Calculated properties

Ni2 Pd1 Pt1 Te8 (space group #12) was studied in r2SCAN+D3(BJ), where its conventional cell volume (24 atoms) equals 565.1 Å³.
S1 Sb3 Sc1 Te5 (space group #6) was studied in HSE06+D3(BJ), where its volume of the unit cell equals 286.4 Å³ and its number of formula units Z equals 1.
Br2 H1 Sc1 (space group #194) was studied in DFT (r2SCAN), where its conventional cell volume equals 161.8 Å³ and its number of atoms in the cell equals 8.
Br3 Cd3 Sb1 (space group #221) was studied in PET-MAD-S 1.6 (machine-learned potential), where its unit cell volume (Z = 1) equals 197.1 Å³.
P1 Pb1 (space group #123) was studied in DFT (r2SCAN), where its cell volume equals 50.13 Å³ and its number of formula units Z equals 1.
Within SevenNet-l3i5 (machine-learned potential), La2 O10 Ti3 Zn1 (space group #119) is found to have a unit cell volume of 405.6 Å³ and a number of atoms in the cell of 32.
Within r2SCAN+rVV10, Li1 Na1 Te1 (space group #129) is found to have a volume of the conventional unit cell of 147.5 Å³ and a number of formula units Z of 2.
Al1 Cu4 Sc1 Si1 Ti1 (space group #123) was studied in DFT (r2SCAN), where its unit cell volume equals 108.7 Å³, its number of atoms in the cell equals 8 and its volume per atom equals 13.59 Å³.